Calculations on C8H12N8O5 (No. 2) with r²SCAN+rVV10 yield an electron effective mass of 8.20 m0.
With HSE06, we obtain for Mg2Zr3O8 (No. 12) (remark: without LO-TO splitting) a highest optical phonon frequency at Γ of 675 cm⁻¹.
With rVV10, we obtain for a sheet of IrSF (P3m1) (2 layers) a cleavage energy Ecl of 0.58 J m⁻².
Calculations on PbSi3CGe3 (No. 25) (biaxially strained by +1.2% in the (100) plane) with r2SCAN yield a lowest zone-center optical phonon frequency (negative if imaginary) of 79.95 cm⁻¹.
With r²SCAN with HSE06 band edges, we obtain for B(Pb) in Ca2Pb (No. 62) (growth conditions giving the lowest defect formation energy) a defect formation energy of the 0 charge state for EF at the valence band edge of 2.01 eV and a defect formation energy of the -1 charge state for EF at the valence band edge of 2.02 eV.
Calculations on SrI2·6H2O (No. 150) with r²SCAN+rVV10 yield a shortest O–H distance of 0.97 Å, a shortest Sr–O distance of 2.54 Å and a shortest H–I distance of 2.60 Å.
Calculations on Ta2WMo2Si3 (No. 72) with r2SCAN yield a principal component of the electric field gradient at the molybdenum site of -6.05 ×10²¹ V/m², a molybdenum electric field gradient (EFG) asymmetry parameter of 0.89, a magnitude of the Mo quadrupole coupling constant of 3.22 MHz and a highest ν_NQR(Mo) of 0.867 MHz.
With r2SCAN, we obtain for AgRhPbS4 (Imma) a lowest zone-center optical phonon frequency (negative if imaginary) of 46.95 cm⁻¹, a mean κ_lat (T = 300 K) of 2.867 W m⁻¹ K⁻¹ and an average lattice thermal conductivity of the isotopically pure crystal at room temperature of 2.875 W m⁻¹ K⁻¹.